Simulation summary

crystal	space group	system	theory	remark	magnetic moment [μB/atom]
TiNb3VTe2Se6	P63/mmc	-	PBEsol	the magnetic order is undecided	0.01
Fe5Ni6Cu	Cmmm, orthorhombic	-	r2SCAN	-	1.57
VTc2Sb	Fm-3m, cubic	-	r2SCAN+rVV10	-	0.00
ordered Co2Ga0.5Al0.5Sn	Pmmm, orthorhombic	-	LDA	-	0.24
NiCd2Zn3O6	R3, rhombohedral	-	r2SCAN	-	0.17
MnInIBr2	P2_1/m, monoclinic	-	r2SCAN+U+rVV10	-	0.00
Ni8Pt2Sn	C2/m, monoclinic	-	r2SCAN	-	0.44
Lu2NbVCo8	P-4m2, tetragonal	(1,1) superlattice	PBEsol	doubtful	0.14
Rb2Mn2USe6	C2/m, monoclinic	-	r2SCAN+rVV10	-	0.91
FePaO4	I4_1/amd, tetragonal	-	r2SCAN	-	0.00
MoGa2	Cmcm, orthorhombic	-	r2SCAN	-	0.00
CeY3S6 (010) surface	P2_1/m, monoclinic	thickness t = 5.9 Å	PBEsol	-	0.10
In6Sn7	R-3m	-	r2SCAN+rVV10	-	0.00
Ba2MgAu3	Pmmn	-	r2SCAN	-	0.00
LaMnPtGe2	I-4m2	-2% biaxial strain in the (001) plane	r2SCAN	-	0.00
Mo4SiO8	F-43m, cubic	-	r2SCAN	-	0.00